Simulation summary

Task: estimate the r2SCAN meta-GGA result for Rh4Sn3Ge [Pm].
Answer: interband ε2 (0.5 eV) 22, interband ε2 (0.75 eV) 12, interband ε2 (1 eV) 16, interband ε2 (1.25 eV) 28, interband ε2 (1.5 eV) 22 and interband ε2 (2 eV) 17

Q: What does r²SCAN+U give for Tm2CuB4O10 [P21/c, No. 14]?
A: The field gradient Vzz (Cu) is -17.6 ×10²¹ V/m², the field gradient's asymmetry (Cu) is 0.48, the quadrupole coupling size (Cu) is 93.4 MHz and the highest NQR line (Cu) is 48.5 MHz.

Task: estimate the r2SCAN meta-GGA result for ReTcB$_{4}$ [Pmma].
Answer: shear modulus 278 GPa and Young's modulus 654 GPa

Q: What does r²SCAN+rVV10 give for GeP [R$\bar{3}$m] (at T = 600 K)?
A: The lattice thermal conductivity (a) is 29 W/(m K), the lattice thermal conductivity (b) is 29 W/(m K) and the lattice thermal conductivity (c) is 3.9 W/(m K).

Q: What does r2SCAN meta-GGA give for Ca4YScN4 [P-3m1]?
A: The net magnetic moment is 0.00 μB per atom.

Task: estimate the optB88-vdW result for La$_{3}$Tl$_{3}$Se$_{2}$STe$_{3}$ [Cm].
Answer: hole mass (harmonic mean over directions) 0.337 m_e and energy of mixing from LaTlSeTe and LaTlSTe in the R3m structure 0.633 meV/atom

Q: What does r²SCAN + spin-orbit coupling give for MgCoZn$_{2}$ [I4/mmm]?
A: The orbital moments (spins along c, Co) is 0.063 μB and the orbital moments (spins along b, Co) is 0.064 μB.

Task: estimate the WC result for Rh$_{4}$Ir$_{2}$In$_{2}$BC [I4/mmm] (remark: doubtful: it includes the strain energy of another functional's geometry).
Answer: formation energy -0.16 eV per atom

Q: What does r2SCAN meta-GGA give for YPdGa [P$\bar{6}$m2]?
A: The width of hyperbolic range is 0.00 eV and the mean interband ε2 from 800 to 2500 nm is 34.

Q: What does HSE06 + spin-orbit coupling give for In0.0625Al0.625Ga0.3125N/In0.3125Al0.6875N on GaN(0001)?
A: The electron barrier from the first layer into the second is -0.771 eV, the computed first layer's gap is 4.174 eV and the computed second layer's gap is 2.908 eV.

Task: estimate the r2SCAN meta-GGA result for TaNb2Rh5 [Pbam].
Answer: states at the Fermi level 0.82 per eV per atom

Task: estimate the r2SCAN meta-GGA result for Ti6Ge5 [Ibam] (at 300 K).
Answer: frequency below which heat is carried in 100 nm grains (50%) 90 cm-1 and frequency below which heat is carried in 100 nm grains (90%) 209 cm-1

Task: estimate the r2SCAN meta-GGA result for Zr$_{5}$Pb$_{3}$Si [P6$_{3}$/mcm].
Answer: computed band gap with spin-orbit coupling 0.00 eV

Q: What does r2SCAN meta-GGA give for Hf$_{6}$Co$_{8}$Be$_{15}$ [R3m]?
A: The volume is 11.3 Å³ per atom.

Q: What does r²SCAN with HSE06 band edges give for Sr on Ca's site in SrCaZnP2 [Cmc21] (in the growth that favours it most)?
A: The formation energy with Fermi level at valence band top (charge 0) is -0.07 eV.

Q: What does HSE06 hybrid DFT give for Na$_{2}$NiRhF$_{8}$ [Cmmm]?
A: The sizes of the largest moments within atomic spheres (Ni) is 1.73 μB and the sizes of the largest moments within atomic spheres (Rh) is 0.61 μB.

Q: What does r²SCAN+U give for NiAs$_{2}$O$_{6}$ [P$\bar{3}$1m]?
A: The highest vibration at Γ, without the longitudinal shift is 751 cm⁻¹, the share of the strongest infrared line in the strength of all is 47 %, the strength of the strongest infrared line is 2814 km/mol per formula unit, the strength per volume of all the infrared lines is 68.28 km/mol per Å³ and the frequency of the strongest infrared line is 556 cm⁻¹.

Task: estimate the DFT (PBEsol) result for Pd$_{9}$Pb$_{2}$Ge [P$\bar{3}$m1].
Answer: volume 15.8 Å³ per atom

Q: What does r²SCAN+U give for CoIn$_{2}$NpO$_{8}$ [C2/m]?
A: The field gradient Vzz (Co) is -8.68 ×10²¹ V/m², the field gradient's asymmetry (Co) is 0.39, the quadrupole coupling size (Co) is 88.2 MHz, the highest NQR line (Co) is 18.6 MHz, the field gradient Vzz (In) is 8.47 ×10²¹ V/m² and the field gradient's asymmetry (In) is 0.65.

Q: What does r²SCAN+rVV10 give for ordered Rb$_{1.5}$K$_{0.5}$O [C2/m]?
A: The nearest neighbours (K–O) is 2.73 Å and the nearest neighbours (Rb–O) is 2.80 Å.

Task: estimate the BEEF-vdW result for TiNiB [Cmcm].
Answer: density of states within about 0.2 eV of the Fermi level 0.608 states/eV per atom

Q: What does r2SCAN meta-GGA give for gamma-Zn3(PO4)2 [P21/c]?
A: The rms displacement along one axis at 0 K (Zn) is 0.045 Å, the rms displacement along one axis at 0 K (P) is 0.041 Å and the rms displacement along one axis at 0 K (O) is 0.060 Å.

Q: What does r²SCAN+rVV10 give for CsCaInS3 [Cmcm]?
A: The energy above hull is 67 meV/atom, the cohesive energy is 4.05 eV/atom and the density is 3.60 g/cm³.

Task: estimate the PET-MAD-S 1.6 (machine-learned potential) result for CsAlAsH [P3m1].
Answer: bulk modulus 36 GPa

Task: estimate the HSE06 with spin-orbit coupling result for orthorhombic BaBr2 [Pnma] (on the r2SCAN+rVV10 structure).
Answer: computed band gap 5.16 eV

Q: What does r2SCAN meta-GGA give for Y$_{2}$PtSi$_{2}$ [C2/m]?
A: The states at the Fermi level is 0.49 per eV per atom.

Q: What does r2SCAN meta-GGA give for the 99Ru Mössbauer effect in VMn$_{3}$Ru$_{4}$ [Pmmm]?
A: The mean isomer shift against Ru metal is -0.07 mm/s.

Task: estimate the r2SCAN meta-GGA result for Mn$_{2}$Rh$_{9}$Cu [P4/mmm].
Answer: mean Bader basin volume (Mn) 9.7 Å³, mean Bader basin volume (Rh) 14.8 Å³ and mean Bader basin volume (Cu) 10.4 Å³

Task: estimate the r2SCAN meta-GGA result for CaRu$_{6}$As$_{4}$ [P$\bar{6}$m2].
Answer: permittivity at 633 nm (ε1) 1.2 and permittivity at 633 nm (ε2) 21

Q: What does r2SCAN meta-GGA give for the (111) surface of fluorite-type SrCl2 [Fm-3m]?
A: The surface ionization energy is 7.58 eV.

Task: estimate the r²SCAN+U result for Li$_{3}$SnV$_{4}$O$_{12}$ [P1].
Answer: volume 9.9 Å³ per atom

Task: estimate the r2SCAN meta-GGA result for CaPtIn$_{2}$ [Cmcm].
Answer: states at the Fermi level 0.40 per eV per atom